hexagonal ThIrZn (space group P-62m, hexagonal) | GGA-PBEsol | conventional cell volume 178.8 Å³ | number of formula units Z 3 | volume per atom 19.86 Å³
SrMgSi (space group Pnma) | HSE06 | conventional cell volume 303.0 Å³ | number of atoms in the cell 12 | volume per atom 25.25 Å³